First-principles data

orthorhombic NaIO₂F₂ (Cmcm) by r2SCAN -> volume of the conventional unit cell 372.7 Å³, number of formula units Z 4, volume per atom 15.53 Å³
CoRu5Sn6 (C2/m) by HSE06 (remark: doubtful) -> volume of the conventional unit cell 462.4 Å³, number of atoms in the cell 24, volume per atom 19.27 Å³
rock-salt lead selenide by PET-MAD-S 1.6 (machine-learned potential) -> unit cell volume 236.8 Å³, number of formula units Z 4
monoclinic BiNF₃ (C2/c) by r2SCAN -> cell volume (Z = 8) 682.4 Å³, volume per atom 17.06 Å³
AlGa2N3 (P3m1) by r2SCAN -> cell volume V (Z = 1) 66.54 Å³
monoclinic MnTiSe₄ (C2/m) by rev-vdW-DF2 -> unit cell volume (Z = 2) 249.6 Å³, volume per atom 20.80 Å³
orthorhombic Sn₂Fe₃Mo₃ (Amm2) by PBEsol -> unit cell volume (16 atoms) 242.7 Å³, volume per atom 15.17 Å³
RuPt2 (P-3m1) by HSE06 -> cell volume V (3 atoms) 43.46 Å³, volume per atom 14.49 Å³